DFT results

Within r²SCAN+SOC, DyMoB4 in #55 (remark: The undoped crystal's own electrons and holes change the coefficient by 10 μV/K or more up to 10¹⁸ per cm³ at 300 K, up to 10¹⁹ at 600 K and up to 10²⁰ at 900 K, and the second set's often at heavier doping and lower temperature too. Those values, of which some even have their sign reversed, hang on the gap, and on giving electrons and holes the same relaxation time. r2SCAN usually makes a gap too narrow. In the DFT code and without spin-orbit coupling, HSE06 gives these bands a gap of 0.49 eV) is found to have a Seebeck coefficient S_a of the undoped material at 300 K of -128 μV K⁻¹, a Seebeck coefficient S_a of the undoped material at 600 K of -139 μV K⁻¹, a Seebeck coefficient S_a of the undoped material at 900 K of -138 μV K⁻¹, an intrinsic Seebeck coefficient along the b axis at 300 K of -308 μV K⁻¹, an intrinsic Seebeck coefficient along the b axis at 600 K of -274 μV K⁻¹ and an intrinsic Seebeck coefficient along the b axis at 900 K of -218 μV K⁻¹.

Bi2Te2S in #11 was studied in r²SCAN+SOC (remark: The undoped crystal's own electrons and holes change the coefficient by 10 μV/K or more up to 10¹⁹ per cm³ at 300 K, up to 10²⁰ at 600 K and up to 10²¹ at 900 K, and the second set's often at heavier doping and lower temperature too. Those values, of which some even have their sign reversed, hang on the gap, and on giving electrons and holes the same relaxation time. r2SCAN usually makes a gap too narrow. HSE06 gives these bands a gap of 0.18 eV), where its thermopower S at 300 K (undoped, direction of third-highest electrical conductivity) equals 5 μV K⁻¹, its thermopower S at 600 K (undoped, direction of third-highest electrical conductivity) equals 13 μV K⁻¹ and its thermopower S at 900 K (undoped, direction of third-highest electrical conductivity) equals 44 μV K⁻¹.

Within r²SCAN+SOC, Bi2ZnO4 in #12 is found to have an intrinsic thermopower along the most conductive direction at 900 K of -654 μV K⁻¹, an undoped Seebeck coefficient along the second-best conducting direction at 900 K of -361 μV K⁻¹ and a thermopower S at 900 K (undoped, direction of third-highest electrical conductivity) of -835 μV K⁻¹.

YSc2N3 in #164 was studied in HSE06+SOC, where its Seebeck coefficient S_a of the undoped material at 600 K equals -279 μV K⁻¹, its Seebeck coefficient S_a of the undoped material at 900 K equals -188 μV K⁻¹, its S_c (undoped, 600 K) equals -298 μV K⁻¹ and its S_c (undoped, 900 K) equals -212 μV K⁻¹.

K4ZnP2 in #166 was studied in r²SCAN+SOC (remark: The undoped crystal's own electrons and holes change the coefficient by 10 μV/K or more up to 10¹⁸ per cm³ at 900 K, and the second set's often at heavier doping and lower temperature too. Those values hang on the gap, and on giving electrons and holes the same relaxation time. r2SCAN usually makes a gap too narrow. HSE06 gives these bands a gap of 1.69 eV), where its intrinsic S at 900 K equals -691 μV K⁻¹.

Within r²SCAN+SOC, PtSe in #131 (remark: The undoped crystal's own electrons and holes change the coefficient by 10 μV/K or more up to 10¹⁸ per cm³ at 300 K, up to 10¹⁹ at 600 K and up to 10²⁰ at 900 K, and the second set's often at heavier doping and lower temperature too. Those values hang on the gap, and on giving electrons and holes the same relaxation time. r2SCAN usually makes a gap too narrow. HSE06 gives these bands a gap of 1.07 eV) is found to have an intrinsic S at 300 K of 109 μV K⁻¹, an intrinsic S at 600 K of 57 μV K⁻¹ and an intrinsic S at 900 K of 28 μV K⁻¹.

Within r²SCAN+SOC, HgZnTe2 in #31 (remark: The undoped crystal's own electrons and holes change the coefficient by 10 μV/K or more up to 10¹⁸ per cm³ at 600 K and up to 10¹⁹ at 900 K, and the second set's often at heavier doping and lower temperature too. Those values, of which some even have their sign reversed, hang on the gap, and on giving electrons and holes the same relaxation time. r2SCAN usually makes a gap too narrow. HSE06 gives these bands a gap of 0.69 eV) is found to have a Seebeck coefficient S_a of the undoped material at 600 K of -165 μV K⁻¹, a Seebeck coefficient S_a of the undoped material at 900 K of -103 μV K⁻¹ and an intrinsic Seebeck coefficient along the b axis at 900 K of -185 μV K⁻¹.

TiS5 in Cmcm was studied in r²SCAN+SOC (remark: The undoped crystal's own electrons and holes change the coefficient by 10 μV/K or more up to 10¹⁹ per cm³ at 300 K, up to 10¹⁹ at 600 K and up to 10²⁰ at 900 K, and the second set's often at heavier doping and lower temperature too. Those values, of which some even have their sign reversed, hang on the gap, and on giving electrons and holes the same relaxation time. r2SCAN usually makes a gap too narrow. HSE06 gives these bands a gap of 0.06 eV), where its intrinsic S at 300 K equals -8 μV K⁻¹, its intrinsic S at 600 K equals -13 μV K⁻¹ and its intrinsic S at 900 K equals -8 μV K⁻¹.

Within r²SCAN+SOC, Ba2Cu2ZrS5 in #12 (remark: The undoped crystal's own electrons and holes change the coefficient by 10 μV/K or more up to 10¹⁹ per cm³ at 600 K and up to 10²⁰ at 900 K, and the second set's often at heavier doping and lower temperature too. Those values, of which some even have their sign reversed, hang on the gap, and on giving electrons and holes the same relaxation time. r2SCAN usually makes a gap too narrow. HSE06 gives these bands a gap of 0.95 eV) is found to have a thermopower S at 300 K (undoped, direction of third-highest electrical conductivity) of 302 μV K⁻¹, a thermopower S at 600 K (undoped, direction of third-highest electrical conductivity) of 226 μV K⁻¹ and a thermopower S at 900 K (undoped, direction of third-highest electrical conductivity) of 185 μV K⁻¹.

Ta2NiSe7 in #12 was studied in r²SCAN+SOC (remark: The undoped crystal's own electrons and holes change the coefficient by 10 μV/K or more up to 10²⁰ per cm³ at 300 K, up to 10²¹ at 600 K and up to 10²¹ at 900 K, and the second set's often at heavier doping and lower temperature too. Those values, of which some even have their sign reversed, hang on the overlap, and on giving electrons and holes the same relaxation time. r2SCAN can close a real gap. HSE06 gives these bands no gap), where its thermopower S at 300 K (undoped, direction of third-highest electrical conductivity) equals 18 μV K⁻¹, its thermopower S at 600 K (undoped, direction of third-highest electrical conductivity) equals 46 μV K⁻¹ and its thermopower S at 900 K (undoped, direction of third-highest electrical conductivity) equals 67 μV K⁻¹.

Cu2InBSe4 in #82 was studied in r²SCAN+SOC (remark: The undoped crystal's own electrons and holes change the coefficient by 10 μV/K or more up to 10¹⁸ per cm³ at 900 K, and the second set's often at heavier doping and lower temperature too. Those values hang on the gap, and on giving electrons and holes the same relaxation time. r2SCAN usually makes a gap too narrow. HSE06 gives these bands a gap of 1.63 eV), where its intrinsic S at 600 K equals -573 μV K⁻¹ and its intrinsic S at 900 K equals -381 μV K⁻¹.

Ba3Ge2N2 in #11 was studied in HSE06+SOC, where its thermopower S at 300 K (undoped, direction of third-highest electrical conductivity) equals -7 μV K⁻¹, its thermopower S at 600 K (undoped, direction of third-highest electrical conductivity) equals -13 μV K⁻¹ and its thermopower S at 900 K (undoped, direction of third-highest electrical conductivity) equals -17 μV K⁻¹.

Sr3Si2P4 in #15 was studied in r²SCAN+SOC (remark: The undoped crystal's own electrons and holes change the coefficient by 10 μV/K or more up to 10¹⁸ per cm³ at 900 K, and the second set's often at heavier doping and lower temperature too. Those values hang on the gap, and on giving electrons and holes the same relaxation time. r2SCAN usually makes a gap too narrow. HSE06 gives these bands a gap of 1.56 eV), where its intrinsic S at 600 K equals -646 μV K⁻¹ and its intrinsic S at 900 K equals -487 μV K⁻¹.

SrCa2SbN in #123 was studied in r²SCAN+SOC (remark: The undoped crystal's own electrons and holes change the coefficient by 10 μV/K or more up to 10¹⁸ per cm³ at 600 K and up to 10¹⁹ at 900 K, and the second set's often at heavier doping and lower temperature too. Those values hang on the gap, and on giving electrons and holes the same relaxation time. r2SCAN usually makes a gap too narrow. HSE06 gives these bands a gap of 0.87 eV), where its Seebeck coefficient S_a of the undoped material at 300 K equals -118 μV K⁻¹, its Seebeck coefficient S_a of the undoped material at 600 K equals -76 μV K⁻¹, its Seebeck coefficient S_a of the undoped material at 900 K equals -66 μV K⁻¹, its S_c (undoped, 300 K) equals 26 μV K⁻¹, its S_c (undoped, 600 K) equals -34 μV K⁻¹ and its S_c (undoped, 900 K) equals -50 μV K⁻¹.

Within r²SCAN+SOC, stannite-type Cu2CdSnSe4 (remark: The undoped crystal's own electrons and holes change the coefficient by 10 μV/K or more up to 10¹⁹ per cm³ at 300 K, up to 10²⁰ at 600 K and up to 10²⁰ at 900 K, and the second set's often at heavier doping and lower temperature too. Those values, of which some even have their sign reversed, hang on the gap, and on giving electrons and holes the same relaxation time. r2SCAN can close a real gap) is found to have a Seebeck coefficient S_a of the undoped material at 300 K of -61 μV K⁻¹, a Seebeck coefficient S_a of the undoped material at 600 K of -46 μV K⁻¹, a Seebeck coefficient S_a of the undoped material at 900 K of -42 μV K⁻¹, a S_c (undoped, 300 K) of -70 μV K⁻¹, a S_c (undoped, 600 K) of -62 μV K⁻¹ and a S_c (undoped, 900 K) of -59 μV K⁻¹.

Within HSE06+SOC, Sc2Ir5SiB2 in #127 is found to have a Seebeck coefficient S_a of the undoped material at 300 K of -9 μV K⁻¹, a Seebeck coefficient S_a of the undoped material at 600 K of -18 μV K⁻¹, a Seebeck coefficient S_a of the undoped material at 900 K of -27 μV K⁻¹, a S_c (undoped, 300 K) of -17 μV K⁻¹, a S_c (undoped, 600 K) of -34 μV K⁻¹ and a S_c (undoped, 900 K) of -48 μV K⁻¹.